DFT results

We ran r²SCAN on tetragonal GaIrMg2Sr in P4/mmm and found that its mean Bader basin volume (Sr) is 23.0 Å³, its mean Bader basin volume (Mg) is 10.0 Å³, its mean Bader basin volume (Ir) is 52.5 Å³ and its mean Bader basin volume (Ga) is 25.8 Å³. When trigonal Zn2HgMgO4 in P3m1 is calculated with HSE, the calculated smallest direct gap is 0.966 eV. When monoclinic ScAuTe2 in P21/c is calculated with r2SCAN+rVV10, the elastic constant (C46) is -10.0 GPa. We ran r²SCAN on tetragonal LaB4 in P4/mbm and found that its net moment is 0.0 μB/atom. When trigonal GaCdLiF6 in P-31c is calculated with r²SCAN, the hole mass (in the ab plane) is 2.6 m_e and the hole mass (along c) is 1.7 m_e. When C9H10O2 in P21 is calculated with r2SCAN+rVV10, the energy of formation is -0.3 eV/atom. We ran r²SCAN on rhombohedral Ga4Pd2NiLa in R-3m and found that its interband ε2 (0.5 eV) is 71, its interband ε2 (0.75 eV) is 47, its interband ε2 (1 eV) is 25, its interband ε2 (1.25 eV) is 17, its interband ε2 (1.5 eV) is 15 and its interband ε2 (2 eV) is 15. We ran r²SCAN on monoclinic WLa2BaO7 in P21/c (at 600 K) and found that its median free path (heat carriers) is 15 nm, its median speed (heat carriers) is 2.4 km/s and its median lifetime (heat carriers) is 5.6 ps. When tetragonal CdTlClF2 in P4mm is calculated with HSE, the calculated least direct gap is 4.54 eV. When orthorhombic VCu3O6 in Cmc21 is calculated with r2SCAN+U+rVV10, the calculated least direct gap is 1.29 eV. We ran r²SCAN on orthorhombic HfCuTlSe3(041) in Cmcm (top layer a half layer of HfSe2, then Se) and found that its calculated gap at face is 0.71 eV. We ran r²SCAN on tetragonal Cu5AgPt4(101) in P4/mmm (5.4 Å film) and found that its work function is 4.9 eV.